TiMn4Ga (C2/m, No. 12) by DFT-r2SCAN -> net moment 0.00 μB/formula unit
Ta3MoCN3 (Imm2, No. 44) by r2SCAN+rVV10 -> magnetic moment 0.00 μB per formula unit
CoSb2O6 (P42/mnm) by r2SCAN+U (remark: in its own antiferromagnetic order) -> total magnetic moment 0.00 μB/formula unit
MgCo6Ga6 (P6/mmm, No. 191) by DFT (LDA) (remark: doubtful; another spin order may be lower) -> magnetic moment 2.81 μB per formula unit